DFT results

[DFT-r2SCAN] As₂H₂KO₈Sc in C2/c, T = 300 K: median speed (heat carriers) = 1.8 km/s
[DFT-HSE06] SrTeSe2 in Pm: electronic permittivity = 10.3, refractive index = 3.22, birefringence = 1.315, reflectance below the gap = 0.276, electronic polarisability = 21.9 Å³ per formula unit
[DFT-r2SCAN] Cu₃P in P6₃cm: nearest neighbours (Cu–P) = 2.34 Å
[DFT-r2SCAN] LiTaO3 in Pnma, (011) surface: surface energy = 0.75 J/m²
[MS0] AsCaCdSbSr in Cmc2₁, under uniaxial strain of -1% in the [100] direction: calculated band gap = 0.79 eV
[r2SCAN+rVV10] C16H28Cl6MnN4 in P-1: electron density of states mass = 4.4 m_e, effective density of conduction states at 300 K = 2.3e+20 per cm³, distance to the next conduction band of its spin = 0.04 eV, distance to the conduction bottom of the other spin = 0.00 eV, hole mass = 36 m_e, hole density of states mass = 7.7 m_e
[r2SCAN with spin–orbit coupling] LiN₃·H₂O in P6₃/mcm, holes: Seebeck coefficient at 900 K (doping 1e+18 per cm³) = 744 μV/K, Seebeck coefficient at 900 K (doping 1e+19 per cm³) = 546 μV/K, Seebeck coefficient at 900 K (doping 1e+20 per cm³) = 349 μV/K, Seebeck coefficient at 900 K (doping 1e+21 per cm³) = 166 μV/K
[DFT-r2SCAN] Ge₂SiSr₂ in C2/m: absorption of a small sphere in water (400 to 700 nm) = 13 μm²/μm³, absorption of a small sphere in water (700 to 1350 nm) = 7.3 μm²/μm³
[DFT-r2SCAN] CaMg2Rh in Cmcm: quadrupole coupling size (Mg) = 6.18 MHz, highest NQR line (Mg) = 1.74 MHz, field gradient Vzz (Rh) = -0.88 ×10²¹ V/m², field gradient's asymmetry (Rh) = 0.37
[DFT-r2SCAN] C₃Hf₈N₂ in C2/m: interband ε2 (0.5 eV) = 46, interband ε2 (0.75 eV) = 34, interband ε2 (1 eV) = 26, interband ε2 (1.25 eV) = 21, interband ε2 (1.5 eV) = 18, interband ε2 (2 eV) = 18
[r2SCAN+rVV10] Na3CeY2Se6 in C2/m: electron mass (along b) = 0.78 m_e, electron mass (at 3° from a) = 0.79 m_e, electron mass (at 3° from the normal to the ab plane) = 0.83 m_e
[DFT-r2SCAN] F₄MoNa₂O₂ in P2₁/c: field gradient Vzz (Mo) = 11.8 ×10²¹ V/m², field gradient's asymmetry (Mo) = 0.82, quadrupole coupling size (Mo) = 6.26 MHz, highest NQR line (Mo) = 1.70 MHz